DFT results

1. AuTi3N [Pm-3m]: r2SCAN total spin moment 1.17 μB/formula unit
2. Mo7WO24 [R3]: r2SCAN+U net magnetic moment 0.00 μB per formula unit